At the rev-vdW-DF2 level, rhombohedral Ge6PbSe8 [R-3, no. 148] shows a calculated bandgap energy of 0.0 eV.